Within r²SCAN+D3(BJ), Ba3Al2WO9 in P-3m1 is found to have a cell volume (15 atoms) of 184.1 Å³.

BiCuO2 in R-3m was studied in r²SCAN+rVV10, where its volume of the conventional unit cell (hexagonal axes, Z = 3) equals 204.2 Å³.

Within SevenNet-l3i5 (machine-learned potential), Y3TiO6 in P-62m is found to have a volume of the conventional unit cell of 174.5 Å³ and a number of formula units Z of 1.

LaTe3 in Cmcm was studied in revTPSS, where its volume of the unit cell (16 atoms) equals 512.8 Å³.

MgZnPI in Pmm2 was studied in MACE-MPA-0 (machine-learned potential), where its cell volume V equals 114.7 Å³ and its number of formula units Z equals 1.

Within PET-OMAD-S (machine-learned potential), MgZn2O3 in P3m1 is found to have a unit cell volume (Z = 2) of 142.2 Å³.

cubic Sc2O3 in Ia-3 was studied in r2SCAN, where its unit cell volume equals 951.2 Å³ and its number of formula units Z equals 16.

CuPt-ordered In2PAs in R3m was studied in PET-OMAD-S (machine-learned potential), where its volume of the conventional unit cell (hexagonal axes) equals 321.5 Å³ and its number of formula units Z equals 3.

Within HSE06, TiZn2Sb in P4/mmm is found to have a unit cell volume (Z = 1) of 68.87 Å³ and a volume per atom of 17.22 Å³.

Within r²SCAN+D3(BJ)-ATM, Mg5SSeTe3 in R3m is found to have a volume of the unit cell (hexagonal axes) of 882.2 Å³, a number of formula units Z of 3 and a volume per atom of 29.41 Å³.

Within r²SCAN+rVV10, Ni5Si in Cmmm is found to have a cell volume V (Z = 2) of 124.3 Å³ and a volume per atom of 10.36 Å³.

Within PET-OMat-S (machine-learned potential), Ti3NbCo8 in R3m is found to have a volume of the conventional unit cell (hexagonal axes) of 444.0 Å³ and a number of formula units Z of 3.

La2OSe2 in Pnma was studied in PBEsol, where its unit cell volume equals 489.5 Å³, its number of formula units Z equals 4 and its volume per atom equals 24.47 Å³.

Within PBE, Ca4Fe2NiC5 in C2/m is found to have a cell volume of 384.7 Å³ and a number of formula units Z of 2.

Within PBEsol, Nb2Ni in P4/nmm is found to have a unit cell volume of 91.22 Å³ and a number of formula units Z of 2.

BaSrZr2O6 in Fm-3m was studied in PBEsol, where its unit cell volume (40 atoms) equals 575.4 Å³.